formula & space group & case & functional & remark & result \\
\hline
HfFe$_{4}$P$_{12}$ & #204 & - & r2SCAN & - & shear modulus 134 GPa; Young's modulus E 318 GPa; Poisson's ratio (μ) 0.19; theoretical density 5.60 g/cm3; modulus of hydrostatic compression 172 GPa; universal anisotropic index 0.03 \\
CaZnSn$_{2}$ & #63 & - & r2SCAN & - & theoretical density 5.53 g/cm3; decomposition energy (negative if stable) 98 meV per atom; E$_{coh}$ per atom 2.86 eV/atom; D(E$_{F}$) 0.28 per eV per atom \\
cassiterite (SnO$_{2}$) & - & carbon substitutional on tin, under the most favorable growth conditions for the defect & r2SCAN with HSE06 band edges & further charges may be stable & formation energy for E$_{F}$ in the middle of the band gap 4.41 eV \\
TaGa$_{2}$Al & #139 & - & r2SCAN & - & ε$_{2}$ at 0.5 eV excluding the intraband (Drude) term 8.9; ε$_{2}$ at 0.75 eV excluding the intraband (Drude) term 9.0; ε$_{2}$ at 1 eV excluding the intraband (Drude) term 11; ε$_{2}$ at 1.25 eV excluding the intraband (Drude) term 13; ε$_{2}$ at 1.5 eV excluding the intraband (Drude) term 23; ε$_{2}$ at 2 eV excluding the intraband (Drude) term 23 \\